Simulation summary

## Cr4ZnGa in P4/nmm
PET-OMat-S (machine-learned potential) results
remark: not the ground state
cell volume: 153.9 Å³
number of formula units Z: 2
volume per atom: 12.82 Å³

## Ti₃Rh₂Pt in #123
rev-vdW-DF2 results
volume of the unit cell: 89.40 Å³
number of formula units Z: 1
volume per atom: 14.90 Å³

## VOBr in #59
PBE+D3(BJ) results
unit cell volume: 106.2 Å³
number of formula units Z: 2
volume per atom: 17.71 Å³

## PtAsS in #60
HSE06+D3 results
cell volume V (24 atoms): 458.4 Å³

## Tl2NbO3F in I4mm
LAK results
unit-cell volume (14 atoms): 246.3 Å³
volume per atom: 17.59 Å³

## HfRhCuZn in #22
DFT-r2SCAN results
unit-cell volume (16 atoms): 236.9 Å³

## Hg₂Zn₂SSe₃ in #160
MACE-MPA-0 (machine-learned potential) results
cell volume V (hexagonal axes): 628.5 Å³
number of formula units Z: 3

## MgCdSe₂ in #160
DFT-r2SCAN results
cell volume (hexagonal axes): 330.2 Å³
number of formula units Z: 3